{"formula": "MnNiSi2", "sg": "P2_1", "xc": "r2SCAN", "mean Bader charge on manganese atoms [e]": 0.11, "mean Bader charge on nickel atoms [e]": -0.42, "mean Bader charge on silicon atoms [e]": 0.15}
{"formula": "InZrS2", "sg": "P-3m1", "xc": "r2SCAN", "mean Bader charge on indium atoms [e]": 0.46, "mean Bader charge on zirconium atoms [e]": 2.03, "mean Bader charge on sulfur atoms [e]": -1.24}